DFT results

PBE+D3 run on lutetium fluoride [P-3m1, no. 164] finished: unit cell volume (4 atoms) = 56.73 Å³
r²SCAN run on Ta5Ni4As4 [I4/m] finished: unit cell volume = 372.8 Å³, number of formula units Z = 2
r2SCAN+U+rVV10 run on chromium(III) fluoride [I4132, no. 214] finished: volume of the conventional unit cell (Z = 8) = 575.0 Å³
HISS run on Ti4AuGaC2 [P-6m2] finished: volume of the unit cell (Z = 1) = 107.6 Å³, volume per atom = 13.45 Å³
r²SCAN run on Ti2Ta4Al7 [R-3m, no. 166] finished: unit cell volume (hexagonal axes, 39 atoms) = 631.8 Å³, volume per atom = 16.20 Å³
r²SCAN run on La2CuAl2 [C2/m, no. 12] finished: volume of the conventional unit cell (20 atoms) = 476.4 Å³
PBEsol+D3 run on AlGaAs2O8 [I-4m2, no. 119] finished: conventional cell volume = 246.7 Å³, number of atoms in the cell = 24
r²SCAN run on ZnIn2SiN4 [I-42m, no. 121] finished: cell volume = 203.9 Å³, number of atoms in the cell = 16
rVV10 run on USn3 [Pm-3m] (remark: not the ground state; doubtful) finished: unit cell volume (4 atoms) = 103.5 Å³
r2SCAN+U run on CuNiCoFeO4 [Pbca] finished: unit cell volume = 667.5 Å³, number of atoms in the cell = 64
rigid-ion Morse (force field) run on rhombohedral BaTiO3 [R3m] (remark: doubtful) finished: volume of the unit cell (hexagonal axes, Z = 3) = 192.4 Å³, volume per atom = 12.82 Å³
r²SCAN run on Na3Au2Bi3 [Cmcm] finished: volume of the conventional unit cell = 878.4 Å³, number of formula units Z = 4
SevenNet-l3i5 (machine-learned potential) run on CdCoO2 [Pmmm] finished: cell volume = 48.13 Å³, number of formula units Z = 1
r²SCAN run on SrNbNO2 [I4cm, no. 108] finished: cell volume V (Z = 4) = 268.7 Å³
GGA-PBE run on magnesium molybdate [Imm2, no. 44] finished: unit cell volume (36 atoms) = 1092 Å³
r2SCAN+D3(BJ) run on Al2PbBr6 [R3, no. 146] finished: unit cell volume (hexagonal axes, 27 atoms) = 901.5 Å³
r²SCAN run on Na8HfP4 [Fd-3m, no. 227] finished: unit-cell volume (104 atoms) = 2500 Å³, volume per atom = 24.04 Å³
PET-OMAD-S (machine-learned potential) run on Hf3P2S3 [P-62m, no. 189] finished: cell volume V (8 atoms) = 149.9 Å³
r²SCAN run on Ti2W2C3 [C2/m, no. 12] finished: unit cell volume = 158.0 Å³, number of formula units Z = 2
LDA run on hafnium nitride [P63mc, no. 186] finished: conventional cell volume (4 atoms) = 56.32 Å³, volume per atom = 14.08 Å³
r²SCAN run on BaLaTaVO6 [F-43m] finished: unit cell volume = 522.4 Å³, number of formula units Z = 4
r²SCAN run on CaB6O10 [P21/c] finished: cell volume = 694.3 Å³, number of formula units Z = 4, volume per atom = 10.21 Å³
GGA-PBEsol run on beta-lead fluoride finished: unit cell volume (Z = 4) = 204.6 Å³
GGA-PBEsol run on AuCu3-type YSn3 [Pm-3m] finished: conventional cell volume = 100.2 Å³, number of formula units Z = 1, volume per atom = 25.06 Å³
GGA-PBE run on InGa2P3 [Cc, no. 9] finished: unit cell volume (24 atoms) = 545.3 Å³
GGA-PBE run on KTlI2 [P-3m1, no. 164] finished: volume of the unit cell (Z = 1) = 182.8 Å³
r2SCAN+rVV10 run on Sr2ZnSb2 [Pm] finished: cell volume V (Z = 9) = 1395 Å³
PET-OMAD-S+D3(BJ) (machine-learned potential) run on hafnium disulfide [Cmc21, no. 36] finished: unit cell volume = 246.6 Å³, number of formula units Z = 4
GGA-PBE run on ScGa [Pm-3m, no. 221] finished: cell volume V (Z = 1) = 37.79 Å³
GGA-PBEsol run on RhCu2Al6 [P2/m, no. 10] finished: unit cell volume = 145.4 Å³, number of formula units Z = 1, volume per atom = 16.16 Å³
MS0 run on AgHg2InTe3Se [Cm, no. 8] finished: unit cell volume (Z = 2) = 519.3 Å³
r²SCAN run on CeRh2Au [Fm-3m, no. 225] finished: volume of the conventional unit cell = 283.8 Å³, number of formula units Z = 4